Computed values

C₃₈H₃₄N₆ in P-1 by r2SCAN+rVV10 => average atomic basin volume of carbon from Bader analysis 10.6 Å^3, average atomic basin volume of hydrogen from Bader analysis 6.2 Å^3, average atomic basin volume of nitrogen from Bader analysis 15.3 Å^3
cubic titanium nitride (100)/cubic rubidium telluride (111) interface by r2SCAN+rVV10 with HSE06 band edges (remark: this method failed a lab check: a barrier's change between two metals on one substrate) => Schottky barrier height for electrons 0.391 eV, Schottky barrier height for holes 2.13 eV
2H-aluminium nitride by DFT-r2SCAN => sum of the elastic compliance constants s11 and s12 at 0 K 2.08 1/TPa, elastic compliance S13 at 0 K -0.56 1/TPa, elastic compliance S33 at 0 K 2.94 1/TPa
Cu₂PtSn in Pmmn by DFT-r2SCAN => plasma frequency ω_p 6.89 eV, Fermi velocity v_F (rms) 8.67 ×10⁵ m/s, product of electrical resistivity ρ and carrier mean free path λ 9.48 ×10⁻¹⁶ Ω m², plasma frequency along the direction where it is lowest 6.17 eV, plasma frequency along the direction where it is highest 7.61 eV, product of resistivity and electron mean free path along the most favourable axis 8.06 ×10⁻¹⁶ Ω m²
a-Ni–Al–Nb–W (59 at.% Ni, 22 at.% Al, 12 at.% Nb and 7 at.% W) by DFT-r2SCAN (remark: a learned potential made the glass; some cells are partly ordered) => harmonic specific heat at 100 K 0.206 kJ/(kg K), harmonic specific heat at 150 K 0.279 kJ/(kg K), harmonic specific heat at 200 K 0.317 kJ/(kg K), harmonic specific heat at 250 K 0.339 kJ/(kg K), harmonic specific heat at room temperature 0.352 kJ/(kg K), harmonic specific heat at 400 K 0.366 kJ/(kg K)
Co₄Fe₃Ge in P4/mmm by DFT-HSE06 => single-crystal elastic constant C13 133.5 GPa, single-crystal elastic constant C33 286.0 GPa, single-crystal elastic constant C44 136.1 GPa, maximum spin magnetic moment on a single atom 3.328 Bohr magnetons, Hill-averaged Poisson ratio 0.254, speed of sound (longitudinal, polycrystalline) 6.299 km s⁻¹
Be₃Mg₂S₄Se in Imm2 by DFT-PBEsol => lowest optical-branch frequency at the BZ center (negative for an imaginary mode) 57.99 1/cm, mean electronic dielectric constant ε_∞ 5.085, polarization-averaged long-wavelength refractive index 2.255
CaCoP in C2/m by DFT-r2SCAN => Ca-3d N(E_F) per eV per Ca atom 0.16, Co-3d N(E_F) per eV per Co atom 0.75, P-3p N(E_F) per eV per P atom 0.26
Ba₃O₉Ru₂Zr in P6₃/mmc by DFT-HSE06 => computed electronic band gap 1.09 eV
C₂₄H₁₆Cl₂CuN₂O₄ in P-1 by r2SCAN+rVV10 => energy above the convex hull 274 meV per atom, cohesion energy 5.27 eV atom⁻¹, crystal density 1.70 g/cm³
Cu₄MgNb₂Te₈ in C2 by DFT-r2SCAN => mean atomic volume 29.9 A^3/atom
BiHf₁₂In₃ in P4/mmm by DFT-r2SCAN => Hf-5d N(E_F) per eV per Hf atom 0.68, In-5s N(E_F) per eV per In atom 0.007, In-5p N(E_F) per eV per In atom 0.16, Bi-6s N(E_F) per eV per Bi atom 0.016, Bi-6p N(E_F) per eV per Bi atom 0.15
Pd₃Pt in Cmmm by EAM (force field) => lowest optical-branch frequency at the BZ center (negative for an imaginary mode) 83.10 1/cm
TlAuSe in Imma by r2SCAN+rVV10 => average atomic basin volume of thallium from Bader analysis 28.2 Å^3, average atomic basin volume of gold from Bader analysis 24.0 Å^3, average atomic basin volume of selenium from Bader analysis 29.7 Å^3
Cd₂STe in P3m1 by r2SCAN+rVV10 => energy offset between the first and second valence bands 0.00 eV
AgBa₂LiP₂ in C2/m by r2SCAN+rVV10 => mean atomic volume 25.5 A^3/atom
CdSe (cadmium(II) selenide) in P6₃mc, antisite cadmium on the selenium sublattice, Wyckoff position 2b at (1/3, 2/3, 0.44) by r2SCAN+rVV10 with HSE06 band edges (remark: further charges may be stable) => (0/2+) defect level above the top of the valence band 1.26 eV, (0/2+) defect level below the bottom of the conduction band 0.29 eV
Zn2SeS in R3m by MACE-MPA-0 (machine-learned potential) => mean atomic volume 18.3 A^3/atom
FeTi₂W in P4/mmm by DFT-r2SCAN => maximum local spin magnetic moment μ_spin within a sphere 2.07 Bohr magnetons
As₂Ga₄PSb in I-4 by HISS+SOC => mean atomic volume 23.1 A^3/atom
HgNaPS₄ in I-4 by DFT-HSE06 => mean atomic volume 27.0 A^3/atom
CuPt-ordered GaInP₂ in R3m by DFT-r2SCAN => highest phonon frequency ω_max 380 1/cm, highest long-wavelength LO phonon frequency ω_LO 380 1/cm, first moment of the normalized phonon density of states 225 1/cm, Θ_D from the first moment of the phonon DOS 431 K, largest gap in the phonon spectrum 77 1/cm, zero-point energy (ZPE) 41.8 meV per atom [measured: Ga0.5In0.5P (R3m): zone-centre LO phonon 380 cm⁻¹ (film, GaP-like LO mode, spontaneously ordered alloy, approximate, Raman scattering)]
ZrO₂ (zirconium(IV) oxide), tantalum hopping between interstitial positions, monoclinic, q = +5 by DFT-r2SCAN (remark: The lowest form's or the saddle's largest moves, in the smaller cell and then in HSE06, add up to over 0.8 Å, so HSE06's value is less sure; this method missed its lab check) => ΔE_m ([1 0 1] direction) 2.09 eV
Ba₂BiGe₂ in P4/mbm by r2SCAN+rVV10 => average atomic basin volume of barium from Bader analysis 28.4 Å^3, average atomic basin volume of germanium from Bader analysis 30.8 Å^3, average atomic basin volume of bismuth from Bader analysis 40.9 Å^3